First-principles data

- amorphous Si0.6Hf0.4O1.71N0.19 on 4H-SiC: r2SCAN meta-GGA (remark: a learned potential made the glass) density of the insulating layer 4.622 g cm⁻³, relative permittivity of the insulating film at optical frequencies 2.876
- amorphous AlBO3 on GaN: r2SCAN meta-GGA (remark: a learned potential made the glass) density of the insulating layer 2.27 g cm⁻³, relative permittivity of the insulating film at optical frequencies 2.31
- amorphous Be0.7B0.3O0.84N0.21 deposited on GaN: r2SCAN meta-GGA (remark: a learned potential made the glass) density of the insulating layer 2.177 g cm⁻³, relative permittivity of the insulating film at optical frequencies 2.717
- amorphous Sm0.8Sc0.2O1.5 on 4H-SiC: r2SCAN meta-GGA (remark: a learned potential made the glass) density of the insulating layer 6.464 g cm⁻³, relative permittivity of the insulating film at optical frequencies 3.983
- amorphous Si0.8Ga0.2O1.9 deposited on 1L WS2: r2SCAN meta-GGA (remark: a learned potential made the glass; this method failed its lab check) density of the insulating layer 2.540 g cm⁻³, relative permittivity of the insulating film at optical frequencies 2.227
- amorphous Si0.8Zn0.2O1.8 deposited on GaN: r2SCAN meta-GGA (remark: a learned potential made the glass) density of the insulating layer 2.58 g cm⁻³, relative permittivity of the insulating film at optical frequencies 2.26
- amorphous Ho0.8Ta0.2O1.7 on Si: r2SCAN meta-GGA (remark: a learned potential made the glass; this method failed its lab check) density of the insulating layer 8.463 g cm⁻³, relative permittivity of the insulating film at optical frequencies 3.888
- amorphous Si0.7Y0.3O1.85 deposited on GaN: r2SCAN meta-GGA (remark: a learned potential made the glass) density of the insulating layer 3.13 g cm⁻³, relative permittivity of the insulating film at optical frequencies 2.60
- amorphous Ca2La2O5 on 4H-SiC: r2SCAN meta-GGA (remark: a learned potential made the glass) density of the insulating layer 4.47 g cm⁻³, relative permittivity of the insulating film at optical frequencies 3.62
- amorphous Be2Y2O5 deposited on 1L WSe2: r2SCAN meta-GGA (remark: a learned potential made the glass; this method failed its lab check) density of the insulating layer 4.353 g cm⁻³, relative permittivity of the insulating film at optical frequencies 3.491
- amorphous Ba0.5Y0.5O1.07N0.12 deposited on Si: r2SCAN meta-GGA (remark: a learned potential made the glass; this method failed its lab check) density of the insulating layer 4.915 g cm⁻³, relative permittivity of the insulating film at optical frequencies 3.822
- amorphous Al0.7P0.3O1.8 deposited on GaN: r2SCAN meta-GGA (remark: a learned potential made the glass) density of the insulating layer 2.417 g cm⁻³, relative permittivity of the insulating film at optical frequencies 2.249